Computed values

Ti5Ge (Cmmm), (010) surface, 19.1 Å film by DFT-PBEsol => work function 4.60 eV
Mg5Zn (P4/mmm), (100) surface, ending in Mg (out of 3 Mg) over Mg2Zn by DFT (r2SCAN) => work function 3.77 eV
Co(110) surface (Fm$\bar{3}$m) by DFT (r2SCAN) => work function 4.55 eV [expt.: Co (fcc, Fm-3m): work function 5 eV]
Ir$_8$Rh(100) surface (I4/mmm), film 12.2 angstroms in thickness by DFT-PBEsol => work function 5.07 eV
U$_2$W$_3$Si$_4$(010) surface (P2$_1$/c), UW termination above Si by DFT (r2SCAN) => work function 3.15 eV
YIrIn5 (P4/mmm), (100) surface, ending in 3 In over YIrIn2 by DFT (r2SCAN) => work function 4.45 eV
LiHf$_4$Te$_8$(001) surface (C2/m) by DFT (r2SCAN) => work function 3.85 eV
In$_2$SbTe(110) surface (P4/mmm), film 6.1 angstroms in thickness by DFT-PBEsol => work function 4.62 eV
Pd$_2$Au$_3$Sn$_2$(010) surface (C2/m), film 7.0 angstroms in thickness by DFT-PBEsol => work function 4.57 eV
ordered SrIn$_{0.5}$Al$_{1.5}$(20$\bar{1}$) surface (Cm), Sr termination above Al and Al by DFT (r2SCAN) => work function 2.80 eV
ScPtAl(001) surface (Pnma), Sc termination above Pt by DFT (r2SCAN) => work function 3.59 eV
MnB$_4$(101) surface (Pnnm), B termination above B and Mn by DFT (r2SCAN) => work function 4.92 eV
NiPdGe(100) surface (P4/nmm), NiPdGe termination above NiPdGe by DFT (r2SCAN) => work function 4.66 eV
RuIr$_2$ZnGa$_2$SnGe(100) surface (Pnn2) by DFT (r2SCAN) => work function 4.61 eV
Ni$_2$Ge(0001) surface (P6$_3$/mmc), NiGe termination above Ni by DFT (r2SCAN) => work function 4.59 eV
Ho$_2$NiSn$_6$(001) surface (Cmmm), Ho$_2$Sn$_2$ termination above NiSn$_4$ by DFT (r2SCAN) => work function 3.65 eV
Fe$_2$Pt$_2$Ni$_5$, (100)-oriented slab, with a thickness of about 12 Å, orientation given in the ordered crystal's own axes by HISS => work function 4.52 eV
NiAgBi2 (P-3m1), (10-10) surface, no spin by r2SCAN+rVV10 => work function 4.28 eV
TaCr$_2$(111) surface (Fd$\bar{3}$m), Ta termination above Cr by DFT (r2SCAN) => work function 4.22 eV
NbCoP (Pnma), (210) surface, ending in P over Nb by DFT (r2SCAN) => work function 4.36 eV
Lu$_2$CuAl(102) surface (P4/mmm) by DFT-PBEsol => work function 3.65 eV
GaAlSbAs(0001) surface (R3m), Sb termination above Al by r2SCAN+rVV10 => work function 5.96 eV
CaCu$_2$Si(10$\bar{1}$3) surface (P6$_3$/mmc) by DFT (r2SCAN) => work function 3.67 eV
PtGa(001) surface (Pnma) by DFT (r2SCAN) => work function 4.35 eV